Computed values

Ti6N5 (titanium nitride) in C2/m by r2SCAN => unit cell volume 226.8 Å³, number of formula units Z 2
HgCd2ZnO4 (mercury cadmium zinc oxide) in P1 by r2SCAN => unit cell volume 213.9 Å³, number of atoms in the cell 16
SnGeTeS in R3m by r2SCAN => unit cell volume (hexagonal axes) 325.8 Å³, number of formula units Z 3
Ag4Al in I4/m by r2SCAN => unit cell volume 167.8 Å³, number of atoms in the cell 10, volume per atom 16.78 Å³
LuScC3N6 in R3 by HSE06 => unit cell volume (hexagonal axes, Z = 3) 479.1 Å³, volume per atom 14.52 Å³
Nb3VO8 (niobium vanadium oxide) in C222 by SevenNet-0 (machine-learned potential) (remark: doubtful: it relaxed to a cell whose proportions differ from the given one's by over 8%) => unit cell volume (24 atoms) 323.2 Å³
WSiC2 in Pmn2_1 by PBEsol => unit cell volume (Z = 2) 91.84 Å³
Si (silicon) in Ia-3 by SCC-DFTB (tight binding) => unit cell volume (16 atoms) 296.3 Å³
Na3LiH4 (sodium lithium hydride) in Pm-3m by PBEsol => unit cell volume 100.2 Å³, number of formula units Z 1
Ir4Ni3Ag in P-4m2 by PBEsol => unit cell volume (Z = 1) 104.6 Å³
Ti-W-Ru-Ni compound TiWRuNi in P4mm by PET-OMat-S (machine-learned potential) => unit cell volume 57.25 Å³, number of formula units Z 1, volume per atom 14.31 Å³
Cs2TcO3F3 in P6_3mc by r2SCAN+rVV10 => unit cell volume 333.4 Å³, number of formula units Z 2